Q: What does DFT (r2SCAN) give for SrCoIrGe2 (I-4m2)?
A: The shear modulus G is 60.7 GPa, the Young's modulus is 147 GPa, the Poisson's ratio σ is 0.21, the mass per unit volume is 8.75 g/cm^3, the hydrostatic bulk modulus is 80.9 GPa and the A^U is 0.61.

Q: What does DFT (r2SCAN) give for Sn3Ti2O10 (Cmm2)?
A: The shear modulus G is 105 GPa, the Young's modulus is 271 GPa, the Poisson's ratio σ is 0.29, the mass per unit volume is 5.93 g/cm^3, the hydrostatic bulk modulus is 215 GPa and the A^U is 1.5.

Q: What does r2SCAN+U give for Fe2Cu20O13 (C2)?
A: The shear modulus G is 9 GPa and the Young's modulus is 27 GPa.

Q: What does DFT (r2SCAN) give for zinc-blende CdO?
A: The shear modulus G is 15.5 GPa, the Young's modulus is 44.3 GPa, the Poisson's ratio σ is 0.43, the mass per unit volume is 6.54 g/cm^3, the hydrostatic bulk modulus is 107 GPa and the A^U is 3.7.
In experiments on CdO (Fm-3m), the density is 8.11 g/cm³ (specific gravity) and the bulk modulus is 140 GPa.